Simulation summary

- ScAlN2 in P3m1: DFT-r2SCAN conventional cell volume 99.07 Å³, number of atoms in the cell 8, volume per atom 12.38 Å³